an estimate of Ce³⁺'s light (r2SCAN+U ΔSCF and a learned potential's force constants, scaled to measurement) predicts that tricalcium silicate (P4/ncc) has an estimated energy of Ce³⁺'s 5d-4f emission of 2.74 eV.